Compound	Symmetry	Functional	Depth of the conduction band minimum below the vacuum level in semilocal DFT [eV]	VBM depth below vacuum (semi-local functional) [eV]
(100)-oriented Sb2Se2S surface	Pnma, #62	r2SCAN+rVV10	4.30	5.36